Calculated properties

[DFT (r2SCAN)] magnesium chromium nitride Mg2Cr3N5 (space group R-3m, #166): maximum atomic magnetic moment μ_max = 2.13 Bohr magnetons, μ_0M_s = 0.00 T, abs(P(EF)) = 0.00 %, magnetic energy difference ΔE = E_other − EFM (lowest-energy other order) = -19 meV per magnetic atom
[r2SCAN+U] manganese niobium molybdenum oxide MnNbMoO6 (space group P4_2nm, #102): largest local spin moment inside an integration sphere = 4.06 Bohr magnetons, E(best non-AM order) − E(best AM order) = -19 meV per magnetic atom
[r2SCAN+rVV10] lithium thallium uranium selenide Li2Tl2USe4 (space group C2/m, #12): Nv at room temperature = 2.5e+20 cm^-3, energy separation to the next valence band of the same spin = 0.32 eV, ΔE to VB top of opposite spin = 0.84 eV
[r2SCAN with HSE06 band edges] bronze-phase TiO2, substitutional Ni on the Ti site, Wyckoff 4i, at 0.1 0 0.21 in direct coordinates: acceptor ionization energy (-/0) = 1.84 eV, (-/0) defect level below the bottom of the conduction band = 2.54 eV, (2-/-) defect level above the top of the valence band = 2.09 eV, (2-/-) defect level below the bottom of the conduction band = 2.29 eV
[hybrid DFT (HSE06)] Dy5C2Br9 (space group P21/c) (remark: 4f levels left out): calculated smallest direct gap = 1.35 eV
[r2SCAN with spin–orbit coupling] TeOF2 (space group P2_1, #4), hole-type charge carriers: thermoelectric power at room temperature and a carrier density of 1e+18 cm⁻³ = 642 uV/K, thermoelectric power at room temperature and a carrier density of 1e+19 cm⁻³ = 444 uV/K, thermoelectric power at room temperature and a carrier density of 1e+20 cm⁻³ = 249 uV/K, thermoelectric power at room temperature and a carrier density of 1e+21 cm⁻³ = 87 uV/K
[r2SCAN+rVV10] cubic beryllium selenide (110) on an orthorhombic Sr2SnS4(100) substrate: ideal work of separation (W_sep) = 0.48 J/m2, shortest nearest-neighbor distance across the interface = 2.08 angstrom, interfacial dipole shift = 1.58 eV
[DFT (r2SCAN)] Pd-Pt-Cu compound Pd5Pt5Cu2 (space group C2/m, #12): Cu-site Vzz = -0.62 ×10²¹ V/m², ηQ(Cu) = 0.93, magnitude of the Cu quadrupole coupling constant = 3.32 MHz, highest ν_NQR(Cu) = 1.89 MHz
[DFT (r2SCAN)] Pd4Pt2Zn (space group C2/m): shear modulus G = 57.1 GPa, Young's modulus = 157 GPa, ν = 0.37, volumetric mass density = 14.2 g/cm³, bulk modulus (K) = 201 GPa, universal anisotropy factor AU = 1.2
[GW (G0W0 from r2SCAN)] calcium aluminum phosphide CaAl2P2 (space group P6_3/mmc, #194): calculated VBM–CBM gap = 1.23 eV
[HSE06, as a correction to r2SCAN+rVV10] tungsten sulfide W7S30 (space group P1, #1), (001) slab, against: water: surface ionization energy I from DFT-HSE06 = 5.86 eV, surface electron affinity χ calculated with HSE06 = 3.48 eV
[HSE06 with spin–orbit coupling] Mg2TiO4 (space group P4122), electrons: maximum PF/τ at room temperature = 8.2 ×10¹⁰ W/(m K² s), maximum PF/τ at 600 K = 15 ×10¹⁰ W/(m K² s)
[r2SCAN+rVV10] rubidium gallium chloride Rb5GaCl6 (space group C2/m, #12): calculated smallest direct gap = 4.58 eV
[DFT (r2SCAN)] hafnium nickel silicide HfNi2Si2 (space group I4/mmm, #139), under an applied pressure of 5 GPa: lowest Γ-point phonon frequency excluding acoustic modes (imaginary reported as negative) = 147.8 cm-1
[linear response in r2SCAN] ordered Zr0.5Ti0.5N (space group P4/mmm, #123): electron-phonon coupling parameter λel-ph = 1.05
[GW (G0W0 from HSE06)] Pd2TeSeO6 (space group Cm, #8), under uniaxial strain of +2% in the [010] direction: calculated VBM–CBM gap = 3.11 eV